Computed values

r2SCAN+rVV10 with HSE06 band edges predicts that the monoclinic CuAl(001)/tetragonal SrHCl(001) contact (remark: this method failed a lab check: a barrier's change between two metals on one substrate) has an electron barrier of 1.93 eV and a hole barrier of 3.11 eV.